compound	symmetry	method	remark	result
ZnP2S6	C2/c	HSE06	-	theoretical energy gap 3.05 eV
amorphous 66HfO2–23BaO–11ZrO2 (mol%)	-	r2SCAN	a learned potential made the glass	ε(0) 17.561
Mg2Ag6In	P4_2/mnm	r2SCAN	-	reflectivity at 450 nm 70 %; reflectivity at 550 nm 71 %; reflectivity at 633 nm 74 %; reflectivity at 650 nm 75 %
interface of InGaAs (In fraction 0.3125) with GaAsP (P fraction 0.0625) (substrate: GaAs(001))	-	HSE06+SOC	-	conduction band step from the first layer to the second layer 0.321 eV; valence band step from the second layer to the first layer 0.155 eV; theoretical band gap of the first layer 0.878 eV; theoretical band gap of the second layer 1.35 eV